Calculated properties

[HSE] Ca4Bi1.467P0.533O (space group I4/mmm), random solid solution: E_c(k ≈ (0, 0, 0.48)) − E_VBM = 1.72 eV
[HSE] CaLaCrTiO6 (space group Pc): high-frequency relative permittivity = 4.95, real part of the refractive index = 2.23, optical anisotropy Δn = 0.009, sub-gap reflectivity R = 0.144, high-frequency polarizability α_∞ = 15.6 Å³ per formula unit